1. WCr₂ in Fmmm, no. 69: PBEsol+DMFT electronic heat capacity coefficient γ 5.319 mJ/(mol K²)
2. V₄GaGe in P4/mmm, no. 123: PBEsol+DMFT electronic heat capacity coefficient γ 14.826 mJ/(mol K²)
3. TiSi2 in Cmmm: PBEsol+DMFT electronic heat capacity coefficient γ 2.253 mJ/(mol K²); vs expt.: TiSi2 (face-centred orthorhombic, Fddd): Sommerfeld coefficient 3.36 mJ/(mol K²) (single crystal, low-temperature heat capacity)
4. A15 Nb₃Au, +3% biaxial (111) strain at constant perpendicular cell length: PBEsol+DMFT electronic heat capacity coefficient γ 23.584 mJ/(mol K²); vs expt.: unstrained Nb3Au (A15, Pm-3n): Sommerfeld coefficient 22.84 mJ/(mol K²)
5. Ta₅Fe in P4/mmm, no. 123, +2.4% biaxial (100) strain at constant perpendicular cell length: PBEsol+DMFT electronic heat capacity coefficient γ 16.926 mJ/(mol K²)
6. Zr₃Mn₂Au in P4/mmm, no. 123: PBEsol+DMFT electronic heat capacity coefficient γ 18.420 mJ/(mol K²)
7. Nb3AlC2 in P63/mmc: PBEsol+DMFT electronic heat capacity coefficient γ 4.248 mJ/(mol K²)
8. CoSn2 in I4/mcm: PBEsol+DMFT electronic heat capacity coefficient γ 4.971 mJ/(mol K²)
9. YRh₂Al₂ in I4/mmm, no. 139, at the lattice parameters of YCo₂Al₂: PBEsol+DMFT electronic heat capacity coefficient γ 6.195 mJ/(mol K²)
10. CaRhSi in P4/nmm, no. 129: PBEsol+DMFT electronic heat capacity coefficient γ 3.411 mJ/(mol K²)
11. Ni3AuSn2 in P63/mmc: PBEsol+DMFT electronic heat capacity coefficient γ 14.004 mJ/(mol K²)
12. V2Ru3Ir3 in R-3m, 1 + 1 superlattice: PBEsol+DMFT electronic heat capacity coefficient γ 17.528 mJ/(mol K²)